First-principles data

[r2SCAN] Ba6PdAg in R-3: magnetisation = 0.009 T
[r2SCAN+rVV10] orthorhombic Ga2BN3 in No. 44, (100) surface plane, slab thickness = 7.4 Å: calculated band gap = 2.03 eV